Calculated properties

1. titanium oxide Ti6O7 (P-1, No. 2): DFT-HSE06 max. abs. magnetic moment per Ti atom (within atomic spheres) 0.43 Bohr magnetons